Q: What does r²SCAN+SOC give for ZrPS (space group P4/nmm)?
A: The unit cell volume is 102.2 Å³ and the number of formula units Z is 2.

Q: What does r2SCAN give for YB6 (space group Pm-3m, cubic)?
A: The conventional cell volume (7 atoms) is 68.39 Å³.

Task: estimate the MACE-MPA-0+D3(BJ) (machine-learned potential) result for PtZr3S6Se2 (space group R-3m, rhombohedral).
Answer: unit cell volume (hexagonal axes, 36 atoms) 805.4 Å³

Q: What does PET-OMAD-S (machine-learned potential) give for Ba2PdSn6 (space group P-3m1, trigonal)?
A: The unit cell volume is 250.9 Å³, the number of formula units Z is 1 and the volume per atom is 27.88 Å³.

Task: estimate the PBEsol result for SrPbTi2O6 (space group Pmm2, orthorhombic).
Answer: cell volume 121.6 Å³, number of atoms in the cell 10 and volume per atom 12.16 Å³

Q: What does MACE-MPA-0 (machine-learned potential) give for cubic Bi2Sn2O7?
A: The cell volume is 1229 Å³, the number of atoms in the cell is 88 and the volume per atom is 13.96 Å³.

Q: What does PBEsol give for Sr2HfZrO6 (space group Fm-3m, cubic)?
A: The volume of the conventional unit cell is 557.5 Å³, the number of formula units Z is 4 and the volume per atom is 13.94 Å³.

Q: What does PBEsol+D3(BJ) give for In2Al2P3As (space group P-4m2, tetragonal)?
A: The unit cell volume is 182.3 Å³, the number of formula units Z is 1 and the volume per atom is 22.78 Å³.

Task: estimate the PBEsol result for CaIn2Ga2 (space group P-3m1, trigonal).
Answer: volume of the conventional unit cell 122.8 Å³ and number of formula units Z 1

Q: What does PBEsol give for WVC2 (space group P-6, hexagonal)?
A: The unit cell volume is 125.1 Å³, the number of formula units Z is 3 and the volume per atom is 10.42 Å³.

Q: What does rigid-ion Morse (force field) give for MnCr2SnO6 (space group R3)?
A: The unit cell volume (hexagonal axes, Z = 3) is 325.6 Å³ and the volume per atom is 10.85 Å³.

Task: estimate the MACE-MPA-0 (machine-learned potential) result for Au5Ag2 (space group C2/c, monoclinic).
Answer: conventional cell volume (28 atoms) 505.0 Å³

Q: What does r2SCAN give for CoB2O4 (space group I-4, tetragonal)?
A: The conventional cell volume is 116.6 Å³ and the number of formula units Z is 2.

Task: estimate the r2SCAN result for Ba3LaCuAs4 (space group Cm, monoclinic).
Answer: cell volume V (18 atoms) 548.8 Å³

Q: What does r²SCAN+rVV10 give for Ag2CuAsS4 (space group I-42m)?
A: The volume of the conventional unit cell is 329.9 Å³ and the number of formula units Z is 2.

Q: What does r2SCAN give for ScCu8 (space group I4/mmm, tetragonal)?
A: The unit cell volume (Z = 2) is 225.7 Å³ and the volume per atom is 12.54 Å³.

Task: estimate the r2SCAN result for Gd2OSe2 (space group Pnma).
Answer: volume of the conventional unit cell 454.2 Å³ and number of formula units Z 4

Task: estimate the r2SCAN result for Na2PbTeO6 (space group Pnn2).
Answer: unit cell volume 263.2 Å³ and number of atoms in the cell 20

Task: estimate the r²SCANh result for PbMg7Hg8O16 (space group C2/m).
Answer: unit cell volume (64 atoms) 896.6 Å³

Q: What does PET-OMAD-S (machine-learned potential) give for Cd3Sb2 (space group Pn-3m, cubic)?
A: The conventional cell volume (10 atoms) is 300.3 Å³.

Q: What does RPBE give for NbN (space group Fm-3m, cubic)?
A: The cell volume V (Z = 4) is 87.64 Å³.

Task: estimate the r2SCAN result for Mo2Fe2SiAs (space group Pmc21, orthorhombic).
Answer: conventional cell volume (12 atoms) 162.4 Å³

Q: What does r2SCAN give for CrPt6Bi (space group P4/mmm, tetragonal)?
A: The unit-cell volume is 130.6 Å³ and the number of atoms in the cell is 8.

Task: estimate the optB86b-vdW result for Hf2CuNi3Al2 (space group P-4m2, tetragonal).
Answer: unit-cell volume (Z = 1) 112.4 Å³ and volume per atom 14.05 Å³

Q: What does r2SCAN give for V7W (space group R-3m, rhombohedral)?
A: The unit cell volume (hexagonal axes, 48 atoms) is 657.1 Å³.

Q: What does rVV10 give for AsP3O4F4 (space group P1, triclinic)?
A: The unit-cell volume is 192.2 Å³ and the number of atoms in the cell is 12.

Task: estimate the MACE-MPA-0 (machine-learned potential) result for NiAu5 (space group P2/m, monoclinic).
Answer: volume of the conventional unit cell 101.5 Å³ and number of atoms in the cell 6

Q: What does r²SCAN+rVV10 give for TaVTi2Se8 (space group P-1, triclinic)?
A: The cell volume is 263.5 Å³, the number of formula units Z is 1 and the volume per atom is 21.96 Å³.

Q: What does GFN1-xTB (tight binding) give for open-framework Si (Si24) (space group Cmcm)?
A: The conventional cell volume is 569.5 Å³, the number of atoms in the cell is 24 and the volume per atom is 23.73 Å³.

Task: estimate the HSE06 result for WO3 (space group P21/c).
Answer: unit cell volume (16 atoms) 220.0 Å³ and volume per atom 13.75 Å³

Task: estimate the r2SCAN result for BaBe4Si3 (space group P4/mmm, tetragonal).
Answer: unit-cell volume (Z = 1) 133.6 Å³

Q: What does r2SCAN give for CsCaCoH6 (space group F-43m, cubic)?
A: The unit cell volume (Z = 4) is 479.9 Å³ and the volume per atom is 13.33 Å³.